KBi2NbO6 in C2/m
functional: MACE-MPA-0 (machine-learned potential)
unit-cell volume (Z = 4): 663.4 Å³
volume per atom: 16.58 Å³

strontium boride in Pm-3m, No. 221
functional: PET-MAD-S 1.6+D3(BJ) (machine-learned potential)
unit-cell volume (7 atoms): 72.42 Å³

Cs2AgRhF6 in Fm-3m, No. 225
functional: PBEsol
unit-cell volume: 676.7 Å³
number of formula units Z: 4

Pd2Ni2GeSi in P-6m2, No. 187
functional: PBEsol
unit-cell volume: 77.01 Å³
number of formula units Z: 1
volume per atom: 12.83 Å³

LaRu2Ge2 in I4/mmm, No. 139
functional: r2SCAN+SOC
unit-cell volume: 188.2 Å³
number of atoms in the cell: 10

NaAlHfPbO6 in R3, No. 146
functional: HISS+SOC
unit-cell volume (hexagonal axes, Z = 3): 348.1 Å³

Mn2SiO5 in Cmc21
functional: PBE+U
unit-cell volume: 344.6 Å³
number of atoms in the cell: 32

KNbSe2 in P63/mmc, No. 194
functional: r2SCAN
unit-cell volume (8 atoms): 183.6 Å³
volume per atom: 22.95 Å³

BaSrW2O8 in I-4m2, No. 119
functional: WC
unit-cell volume (24 atoms): 433.0 Å³

CTe2 in Pbcn
functional: PET-OMAD-S+D3(BJ) (machine-learned potential)
unit-cell volume (12 atoms): 296.9 Å³

PbGe2C in P3m1, No. 156
functional: rev-vdW-DF2
unit-cell volume: 78.46 Å³
number of atoms in the cell: 4
volume per atom: 19.62 Å³

Zr2CSi in Pmc21
functional: HSE06
unit-cell volume: 115.7 Å³
number of atoms in the cell: 8